First-principles data

- BaCuPd2F8 (No. 2): r²SCAN net spin moment 0.00 μB/atom
- MnFe4Al3 (P4/mmm), (110) surface, 7.9 Å film: r²SCAN net spin moment 1.73 μB/atom
- Ba2MnP2O8 (No. 12): HSE06 net spin moment 0.38 μB/atom
- Na2TlNpS4 (P2/m): r²SCAN net spin moment 0.00 μB/atom